{"compound": "LiAlTe2", "space_group": "I-42d", "system": "ion: Li, by: vacancy, directions: 1", "method": "r²SCAN (on a learned potential's structures, which DFT didn't relax again where its forces were small, with any size correction from that potential's own relaxations)", "migration barrier for Li by vacancies along the easiest path [eV]": 0.29}